Simulation summary

At the r2SCAN+rVV10 shifted to the HSE06 gap level, Cs3OsN3 (P63/m, No. 176) shows a refractive index at 589 nm (across c) of 2.07 and a refractive index at 589 nm (along c) of 1.86.